Computed values

Compound, Functional, Cesium p-band centre (occupied states only) [eV]
elpasolite cesium sodium gadolinium chloride, r²SCAN+rVV10, -5.83